Computed values

formula; space group; case; method; remark; result
Sr2BiSbO2Te3; Cm; -; LAK; doubtful: it includes the strain energy of another functional's geometry; Sr2Bi2O2Te3–Sr2Sb2O2Te3 mixing energy (C2/m endmembers as reference) -0.592 meV atom⁻¹
HfTi2Nb4Mo; R3m; -; Eliashberg theory (on r²SCAN's linear response, with PBEsol's spin-orbit correction); -; "r2SCAN electronic specific heat coefficient γ, including any spin-orbit correction 62.64 mJ/(mol K²); Tc (anisotropic Eliashberg, r2SCAN, any SOC correction included) 16.5 K; λe-ph 1.41; superconducting Tc within the isotropic approximation to Eliashberg theory 16.2 K; r2SCAN pairing gap variation over the Fermi surface, with spin-orbit correction if any 16 %; clean-limit London penetration depth (r2SCAN, with any spin-orbit correction) 75 nm"
Ca2CoReO6; P21/c; -; r²SCAN+U; may be too low, without LO-TO splitting; maximum phonon wavenumber 786 cm⁻¹
zirconium silicate (100)/thallium indium disulfide (0001) interface; -; -; r²SCAN+rVV10 with HSE06 band edges; -; "band offset VBM(film) − VBM(substrate) -4.72 eV; band offset CBM(film) − CBM(substrate) 0.984 eV"
ErZnAsO; P4/nmm; (1 0 2) slab, ZnO termination above As; r2SCAN meta-GGA; -; "outward displacement of the outermost Zn atoms relative to the slab centre -0.17 Å; outward displacement of the outermost O atoms relative to the slab centre -0.12 Å"
β-MoSi2; P6222; point defect Sb_Si, in the growth limit that most favours this defect; r²SCAN with HSE06 band edges; further charges may be stable; "defect formation energy at the valence band maximum (q = +1) 2.24 eV; defect formation energy at the valence band maximum (q = 0) 2.78 eV"
Y3Pd4Al7; C2/m; -; r2SCAN meta-GGA; -; "volume-normalized absorption cross section of a small nanosphere in water (400–700 nm) 21 μm²/μm³; volume-normalized absorption cross section of a small nanosphere in water (700–1350 nm) 4.5 μm²/μm³"
BaSr2O3; P-3m1; -; DFT (PBEsol); -; "lowest zone-centre optic mode frequency (negative when imaginary) 65.40 cm⁻¹; relative permittivity εr (electronic contribution, averaged over directions) 4.059; average linear thermal expansion coefficient at 300 K 13.45 ppm/K; linear thermal expansion coefficient perpendicular to the c axis at 300 K 13.44 ppm/K; linear thermal expansion coefficient parallel to the c axis at 300 K 13.46 ppm/K; Gruneisen gamma at 300 K 1.678"
KAgPuS3; Cmcm; -; r²SCAN+rVV10; -; magnitude of the Pu spin magnetic moment with spin-orbit coupling 3.90 μ_B
Ti4SnSi7; P-1; -; r2SCAN meta-GGA; -; "theoretical density 4.65 g cm⁻³; energy relative to the most stable decomposition products 120 meV atom⁻¹; cohesive energy 4.98 eV per atom; total DOS at the Fermi energy 0.26 per eV per atom"
ZrTiCr2Fe2; Cm; -; r2SCAN meta-GGA; -; atomic volume 14.3 Å3/atom
Ga6Al2As5Sb3; R3m; -; PET-OMAD-S (machine-learned potential); -; formation energy -0.21 eV per atom
inverse trirutile Cr2WO6; P42/mnm; (1 1 0) slab; r²SCAN+U; with the H2O and NH3 split; H2O adsorption energy minus NH3 adsorption energy on a metal/metalloid cation -0.37 eV
BaMg2Au; Cmcm; -; r2SCAN meta-GGA; -; "real relative permittivity (n² − k²) at 633 nm -3.6; ε2 at 633 nm 13"
Li2Sc2Pd2PbSn; P-4m2; -; r2SCAN meta-GGA; -; atomic volume 17.5 Å3/atom
Ti3GeO8; C222; -; r2SCAN meta-GGA; -; "average linear thermal expansivity at T = 300 K 4.8 ppm/K; mean coefficient of linear thermal expansion from 300 to 1000 K 6.2 ppm/K; fully quasi-harmonic thermal expansion coefficient at 300 K 4.9 ppm/K; thermodynamic Gruneisen parameter (300 K) 1.03; thermal pressure slope αV·KT at 300 K 2.8 MPa/K; zero-point volume expansion 0.68 % of volume"
SnGeTe2; Pm; -; GW (G0W0@HSE06); -; "calculated Eg^dir 0.33 eV; quasiparticle weight at the valence band maximum 0.77; spectral weight of the quasiparticle peak at the CBM 0.77"
Sr2Rh3IrGa4; P-4m2; -; r2SCAN meta-GGA; -; "unscreened Drude ħω_p 3.48 eV; minimum unscreened ħω_p over polarizations 2.28 eV; lowest plasmon frequency 13.09 eV; quasi-static Q_LSPR (−ε1/ε2) at 633 nm 0.42; total solar absorptance of an opaque surface 38 %; daylight transmission at 10 nm thickness 27 %"
ZrRh3Zn2; P-3m1; vanadium substituting for zirconium, 1 of 6 replaced; r²SCAN+SOC; doubtful: it includes the strain energy of another functional's geometry; ΔE_sub 1.21 eV
KTl2YBr6; R3; -; r²SCAN with spin–orbit coupling; -; "valence-band spin-splitting energy 8 meV; linear spin-splitting coefficient for holes 0.10 eV Å; conduction-band spin splitting Δc 210 meV; conduction-band spin-splitting coefficient α 0.86 eV Å"
Cu3ZnV4O14; P1; -; r²SCAN+U; the magnetic order is undecided; "largest local moment 0.72 μ_B; net magnetization 0.04 T; energetic preference for ferromagnetism over the lowest-lying alternative ordering -5 meV per magnetic atom"
Ba4InSbO8; Cmmm; -; r2SCAN meta-GGA; -; static εr 18.9
Mg2Mo3O8; P63mc; -; r2SCAN meta-GGA; -; "powder SHG coefficient 6.95 pm/V; maximum second-order NLO coefficient d for co-polarized fundamental and SH waves 8.26 pm/V; Miller's delta 0.074 pm/V"
corundum (Al2O3); -; La_Al-Ca_Al associate; PBE0; -; (0/−1) level relative to the valence band maximum 1.91 eV